| Compound | Space group | Theory | Result |
|---|---|---|---|
| lithium cadmium germanide (Li2CdGe) | P-6m2, hexagonal | DFT-PBEsol | unit-cell volume (Z = 1) 73.28 Å³ |
| Zn(OH)2 | P212121 | DFT (r2SCAN) | unit-cell volume 209.2 Å³; number of formula units Z 4 |
| vanadium sulfide (V5S6) | P-31c, trigonal | DFT-PBEsol | unit-cell volume 303.6 Å³; number of atoms in the cell 22 |
| europium titanium niobium nitride (EuTiNb2N4) | P-3m1, trigonal | DFT (r2SCAN) | unit-cell volume (8 atoms) 90.64 Å³ |
| RbAgHgSe2 | C2/m | r2SCAN+rVV10 | unit-cell volume (Z = 4) 586.8 Å³ |
| BiCmCl6 | C2, monoclinic | r2SCAN+rVV10 | unit-cell volume (16 atoms) 500.3 Å³ |
| terbium vanadium oxide (Tb2V2O7) | Fd-3m, cubic | r2SCAN+U | unit-cell volume 1008 Å³; number of atoms in the cell 88 |
| double perovskite Sr2ScIrO6 | - | DFT (r2SCAN) | unit-cell volume 254.0 Å³; number of atoms in the cell 20 |